{"formula": "tetragonal Ni1 Si1 Sn2 Sr1", "sg": "I4mm, tetragonal", "xc": "r2SCAN+rVV10", "average volume per atom [Å3/atom]": 21.6}